{"formula": "S2Sb4Se", "sg": "R-3m", "xc": "vdW-DF3-opt1", "cell volume (hexagonal axes, Z = 3) [Å³]": 552.0, "volume per atom [Å³]": 26.29}
{"formula": "AuO2Sc", "sg": "P63/mmc", "xc": "PET-OMat-S (machine-learned potential)", "unit cell volume [Å³]": 113.6, "number of formula units Z": 2, "volume per atom [Å³]": 14.20}
{"formula": "O6Sc2VZn", "sg": "P1", "xc": "r²SCAN+U", "unit-cell volume (Z = 1) [Å³]": 109.5}
{"formula": "ε-InSe", "sg": "P-6m2", "xc": "DFT (LDA)", "unit cell volume [Å³]": 225.7, "number of atoms in the cell": 8}
{"formula": "Bi2F10Rb2Tl", "sg": "Pmmm", "xc": "DFT-r2SCAN", "unit cell volume (30 atoms) [Å³]": 516.9}
{"formula": "Bi6LiTe2", "sg": "P-3m1", "xc": "DFT-PBEsol", "unit cell volume [Å³]": 276.8, "number of formula units Z": 1}
{"formula": "CsAu2Bi", "sg": "P4/nmm", "xc": "r²SCAN+rVV10", "volume of the conventional unit cell (Z = 2) [Å³]": 273.0}
{"formula": "ZnI2", "sg": "P-3m1", "xc": "HSE06+D3", "conventional cell volume [Å³]": 98.98, "number of atoms in the cell": 3}
{"formula": "AsP3S8Se8Tl4", "sg": "C2", "xc": "PET-OMat-S (machine-learned potential)", "volume of the conventional unit cell (48 atoms) [Å³]": 1431}
{"formula": "BaFLuTe2", "sg": "P4/mmm", "xc": "DFT-HSE06", "volume of the conventional unit cell [Å³]": 153.7, "number of atoms in the cell": 5, "volume per atom [Å³]": 30.74}
{"formula": "Na3ScV2O8", "sg": "P-3m1", "xc": "DFT-r2SCAN", "cell volume V [Å³]": 186.6, "number of formula units Z": 1}
{"formula": "O2SZn", "sg": "I-42d", "xc": "DFT-PBE", "unit cell volume [Å³]": 498.2, "number of formula units Z": 8, "volume per atom [Å³]": 15.57}
{"formula": "SrOsF6", "sg": "R-3m", "xc": "SevenNet-0 (machine-learned potential)", "cell volume (hexagonal axes) [Å³]": 343.6, "number of formula units Z": 3}
{"formula": "GdIr3", "sg": "Pm-3m", "xc": "DFT-r2SCAN", "volume of the unit cell [Å³]": 66.45, "number of formula units Z": 1, "volume per atom [Å³]": 16.61}
{"formula": "Li10N3Br", "sg": "P-6m2", "xc": "DFT-HSE06", "unit cell volume (Z = 1) [Å³]": 178.8}
{"formula": "tetragonal silicon disulfide", "sg": "I-42d", "xc": "PET-OMAD-S (machine-learned potential)", "conventional cell volume [Å³]": 261.1, "number of formula units Z": 4}
{"formula": "CuPt-ordered AsIn2Sb", "xc": "PET-OMat-S (machine-learned potential)", "unit cell volume (hexagonal axes) [Å³]": 397.0, "number of formula units Z": 3, "volume per atom [Å³]": 33.08}
{"formula": "BiLaO4Zn", "sg": "P-421m", "xc": "r²SCAN+rVV10", "unit-cell volume [Å³]": 425.9, "number of formula units Z": 4}
{"formula": "CaK4Sb2", "sg": "P-4m2", "xc": "DFT-PBE", "unit-cell volume [Å³]": 265.2, "number of atoms in the cell": 7}
{"formula": "BiO6Sr2Ta", "sg": "Fm-3m", "xc": "DFT-HSE06", "unit cell volume [Å³]": 614.2, "number of atoms in the cell": 40, "volume per atom [Å³]": 15.36}
{"formula": "RuPtNi3Al5", "sg": "P4mm", "xc": "DFT-r2SCAN", "volume of the unit cell [Å³]": 126.0, "number of formula units Z": 1}
{"formula": "Mg3Ni4Sr2Zn3", "sg": "Cmmm", "xc": "DFT-r2SCAN", "unit cell volume [Å³]": 435.5, "number of formula units Z": 2, "volume per atom [Å³]": 18.15}
{"formula": "BiLaO6Ti", "sg": "P312", "xc": "DFT-r2SCAN", "unit cell volume [Å³]": 128.9, "number of atoms in the cell": 9, "volume per atom [Å³]": 14.33}
{"formula": "lead titanate", "sg": "R32", "xc": "MACE-MPA-0 (machine-learned potential)", "volume of the unit cell (hexagonal axes) [Å³]": 415.5, "number of formula units Z": 6, "volume per atom [Å³]": 13.85}
{"formula": "In2SSnTe2", "sg": "P3m1", "xc": "r²SCAN-L", "remark": "doubtful: it relaxed to a cell whose proportions differ from the given one's by over 8%", "volume of the conventional unit cell [Å³]": 176.7, "number of atoms in the cell": 6}
{"formula": "AlCu2Ti", "sg": "P63/mmc", "xc": "DFT-r2SCAN", "unit-cell volume [Å³]": 110.8, "number of formula units Z": 2}
{"formula": "CaF6Mo", "sg": "R-3", "xc": "r²SCAN+U", "unit cell volume (hexagonal axes) [Å³]": 391.2, "number of atoms in the cell": 24}
{"formula": "rock-salt cesium hydride", "xc": "PBE+D3(BJ)", "cell volume (8 atoms) [Å³]": 252.6, "volume per atom [Å³]": 31.57}
{"formula": "LiNbO5Si", "sg": "Cmme", "xc": "DFT-PBEsol", "cell volume V [Å³]": 366.7, "number of atoms in the cell": 32}
{"formula": "SbSr2", "sg": "P4/nmm", "xc": "r²SCAN+rVV10", "unit cell volume [Å³]": 220.4, "number of formula units Z": 2, "volume per atom [Å³]": 36.73}
{"formula": "TiSi2", "sg": "Fm-3m", "xc": "DFT (LDA)", "unit cell volume [Å³]": 198.1, "number of atoms in the cell": 12}
{"formula": "Y3SiC", "sg": "Pm-3m", "xc": "DFT-r2SCAN", "volume of the conventional unit cell [Å³]": 110.4, "number of atoms in the cell": 5}